compound; space group; case; theory; computed VBM–CBM gap [eV]
InZnRh2; P4/mmm; -1% biaxial strain in the (110) plane; DFT-LDA; 0.00
GaAu2Zr; Fm-3m; (110) face, 9.3 Å film; HISS; 0.00